[PBEsol] Co4GeMn4Si3 (space group Pm, #6): total magnetic moment per formula unit = 13.31 μ_B
[r2SCAN] Al2S2Te (space group I41md, #109): total magnetic moment per formula unit = 0.00 μ_B
[PBEsol] Co3O6Te (space group R3, #146) (remark: not the ground state; doubtful): total magnetic moment per formula unit = 9.01 μ_B
[r2SCAN] AlPdSc2 (space group P4/mmm, #123): total magnetic moment per formula unit = 0.00 μ_B
[r2SCAN+rVV10] AsMn2TeTl (space group P3m1, #156): total magnetic moment per formula unit = 0.00 μ_B
[PBEsol] NdRhSi3 (space group I4mm) (remark: other calculations of this phase find no net moment): total magnetic moment per formula unit = 3.28 μ_B
[PBE] MnP-type PdSn: total magnetic moment per formula unit = 0.00 μ_B
[AM05] Al3Co4Ru (space group P4mm, #99) (remark: another spin order may be lower): total magnetic moment per formula unit = 4.53 μ_B
[LDA (VWN)] Te2V (space group P-3m1, #164) (remark: other calculations of this phase find no net moment): total magnetic moment per formula unit = 1.05 μ_B
[LDA] Co6FeNi5 (space group P3m1, #156) (remark: another spin order may be lower): total magnetic moment per formula unit = 15.08 μ_B
[PBE] Al5Mn2 (space group P4/mbm, #127): total magnetic moment per formula unit = 3.84 μ_B
[r2SCAN] distorted inverse trirutile Mn2O6Te (remark: the magnetic order is undecided): total magnetic moment per formula unit = 0.00 μ_B